First-principles data

## Pt2B (Fddd), (010) surface, 10.7 Å film
DFT-r2SCAN results
E_surf: 1.5 J/m^2